Calculated properties

UAs (space group Pm-3m) by DFT (r2SCAN) -> largest atomic moment 2.59 μB, magnetisation 0.78 T, size of the spin polarisation at Fermi level 70 %, lead of parallel spins over the best other order 197 meV per magnetic atom; vs experiment: UAs (Fm-3m): ordered moment 1.89 μB (for U)
hexagonal MgAu2Ga (space group P63/mmc, No. 194) by DFT (r2SCAN) -> shear modulus 40 GPa, Young's modulus 108 GPa
rhombohedral indium zinc sulfide, two-dimensional crystal, 2 layers thick by PET-MAD-S 1.6+D3(BJ) (machine-learned potential) -> cleavage energy 0.6 J/m2
orthorhombic ordered NaI0.25Cl0.75 (space group Cmcm, No. 63) by DFT (PBE) -> bulk modulus 16 GPa
hexagonal CsNbI3 (space group P63/mmc, No. 194) by DFT (PBE) -> largest atomic moment 1.65 μB, magnetisation 0.00 T, lead of parallel spins over the best other order -114 meV per magnetic atom
trigonal YCrTeO6 (space group P-31c, No. 163) by r2SCAN+U -> density 5.48 g/cm³, energy above competing phases -15 meV/atom
trigonal Pt2Cu3 (space group P-3m1, No. 164) by DFT (PBEsol) -> energy of formation 0.2 eV/atom
AcTe2S (space group Cmcm) by r2SCAN+rVV10 -> energy of formation -1.5 eV/atom
tetragonal Ta2ReNi2 (space group I4/mmm, No. 139) by DFT (PBE) -> net moment 0.0 μB/atom
CsCl-type ScAu by DFT (PBEsol) -> density of states within about 0.2 eV of the Fermi level 0.764 states/eV per atom, mean Fermi velocity 5.208 10⁵ m/s, shear modulus (Hill average) 45.72 GPa, Young's modulus (Hill average) 121.4 GPa, elastic constant C11 161.1 GPa, elastic constant C12 95.35 GPa
trigonal GeBr (space group P-3m1, No. 164) by r2SCAN+rVV10 -> density 4.25 g/cm³, cohesive energy 3.17 eV/atom
trigonal ruthenium monoaluminide (space group P3m1, No. 156), at the lattice parameters of AgAl by DFT (PBE) -> density of states within about 0.2 eV of the Fermi level 0.751 states/eV per atom, mean Fermi velocity 2.883 10⁵ m/s